Simulation summary

| compound | space group | functional | maximum phonon frequency at Γ (simulation cell) [1/cm] |
|---|---|---|---|
| Co2CuAl3 | No. 65 | EAM (force field) | 329.2 |